YSc₂Ga₂ in P4/mbm; r²SCAN; plasma frequency ω_p 2.76 eV; v_F,rms 3.96 ×10⁵ m/s; ρ_0λ product 28.0 ×10⁻¹⁶ Ω m²; plasma frequency along the direction where it is lowest 1.86 eV; ħω_p (max) 3.99 eV; resistivity scaling figure of merit ρλ for the best axis 15.2 ×10⁻¹⁶ Ω m²
Sm2Mo2C3 in C2/m; r²SCAN; plasma frequency ω_p 2.51 eV; v_F,rms 2.96 ×10⁵ m/s; ρ_0λ product 25.2 ×10⁻¹⁶ Ω m²; plasma frequency along the direction where it is lowest 2.22 eV; ħω_p (max) 2.67 eV; resistivity scaling figure of merit ρλ for the best axis 22.6 ×10⁻¹⁶ Ω m²
Au₅InSb in P4/mmm; r²SCAN; plasma frequency ω_p 6.57 eV; v_F,rms 10.3 ×10⁵ m/s; ρ_0λ product 12.3 ×10⁻¹⁶ Ω m²; plasma frequency along the direction where it is lowest 6.44 eV; ħω_p (max) 6.63 eV; resistivity scaling figure of merit ρλ for the best axis 11.9 ×10⁻¹⁶ Ω m²
CaPd7Sb2 in I4/mmm; r²SCAN; plasma frequency ω_p 4.34 eV; v_F,rms 6.36 ×10⁵ m/s; ρ_0λ product 19.0 ×10⁻¹⁶ Ω m²; plasma frequency along the direction where it is lowest 4.23 eV; ħω_p (max) 4.56 eV; resistivity scaling figure of merit ρλ for the best axis 18.2 ×10⁻¹⁶ Ω m²
KCo2In9 in P6/mmm; r²SCAN; plasma frequency ω_p 2.50 eV; v_F,rms 4.76 ×10⁵ m/s; ρ_0λ product 45.0 ×10⁻¹⁶ Ω m²; plasma frequency along the direction where it is lowest 2.43 eV; ħω_p (max) 2.64 eV; resistivity scaling figure of merit ρλ for the best axis 36.3 ×10⁻¹⁶ Ω m²
Ti₃MoIr in Cmcm; r²SCAN; plasma frequency ω_p 2.83 eV; v_F,rms 3.73 ×10⁵ m/s; ρ_0λ product 24.0 ×10⁻¹⁶ Ω m²; plasma frequency along the direction where it is lowest 2.14 eV; ħω_p (max) 3.16 eV; resistivity scaling figure of merit ρλ for the best axis 18.9 ×10⁻¹⁶ Ω m²
CaMg₅ in F-43m; r²SCAN; plasma frequency ω_p 4.78 eV; v_F,rms 7.48 ×10⁵ m/s; ρ_0λ product 17.4 ×10⁻¹⁶ Ω m²
Mg14SnSi in P-6m2; r²SCAN; plasma frequency ω_p 5.15 eV; v_F,rms 7.63 ×10⁵ m/s; ρ_0λ product 15.0 ×10⁻¹⁶ Ω m²; plasma frequency along the direction where it is lowest 5.02 eV; ħω_p (max) 5.40 eV; resistivity scaling figure of merit ρλ for the best axis 13.9 ×10⁻¹⁶ Ω m²
Mg7InBi6 in R3; r²SCAN+rVV10; plasma frequency ω_p 1.94 eV; v_F,rms 3.58 ×10⁵ m/s; ρ_0λ product 48.2 ×10⁻¹⁶ Ω m²; plasma frequency along the direction where it is lowest 1.86 eV; ħω_p (max) 2.09 eV; resistivity scaling figure of merit ρλ for the best axis 41.3 ×10⁻¹⁶ Ω m²
LuTl₃ in Pm-3m; r²SCAN; plasma frequency ω_p 7.02 eV; v_F,rms 10.1 ×10⁵ m/s; ρ_0λ product 10.8 ×10⁻¹⁶ Ω m²
Mo5Mn in Cmmm; r²SCAN; plasma frequency ω_p 5.68 eV; v_F,rms 5.68 ×10⁵ m/s; ρ_0λ product 9.42 ×10⁻¹⁶ Ω m²; plasma frequency along the direction where it is lowest 4.81 eV; ħω_p (max) 6.12 eV; resistivity scaling figure of merit ρλ for the best axis 8.00 ×10⁻¹⁶ Ω m²
BaPdPtGa₅ in Imm2; r²SCAN; plasma frequency ω_p 4.81 eV; v_F,rms 7.71 ×10⁵ m/s; ρ_0λ product 17.8 ×10⁻¹⁶ Ω m²; plasma frequency along the direction where it is lowest 3.97 eV; ħω_p (max) 5.64 eV; resistivity scaling figure of merit ρλ for the best axis 13.2 ×10⁻¹⁶ Ω m²
La₂Rh₄IrB₄ in Fmmm; r²SCAN; plasma frequency ω_p 2.70 eV; v_F,rms 3.42 ×10⁵ m/s; ρ_0λ product 24.5 ×10⁻¹⁶ Ω m²; plasma frequency along the direction where it is lowest 1.71 eV; ħω_p (max) 3.68 eV; resistivity scaling figure of merit ρλ for the best axis 14.4 ×10⁻¹⁶ Ω m²
Mg5Sb4 in Cmce; r²SCAN; plasma frequency ω_p 1.56 eV; v_F,rms 3.29 ×10⁵ m/s; ρ_0λ product 73.7 ×10⁻¹⁶ Ω m²; plasma frequency along the direction where it is lowest 1.17 eV; ħω_p (max) 1.75 eV; resistivity scaling figure of merit ρλ for the best axis 60.4 ×10⁻¹⁶ Ω m²
ordered Mg₀.₆Zn₀.₄ in Immm; r²SCAN; plasma frequency ω_p 6.62 eV; v_F,rms 10.5 ×10⁵ m/s; ρ_0λ product 12.6 ×10⁻¹⁶ Ω m²; plasma frequency along the direction where it is lowest 5.48 eV; ħω_p (max) 7.18 eV; resistivity scaling figure of merit ρλ for the best axis 10.9 ×10⁻¹⁶ Ω m²
Y₂Ag₃Zn in Fmmm; r²SCAN; plasma frequency ω_p 4.60 eV; v_F,rms 5.04 ×10⁵ m/s; ρ_0λ product 12.7 ×10⁻¹⁶ Ω m²; plasma frequency along the direction where it is lowest 3.93 eV; ħω_p (max) 4.94 eV; resistivity scaling figure of merit ρλ for the best axis 11.3 ×10⁻¹⁶ Ω m²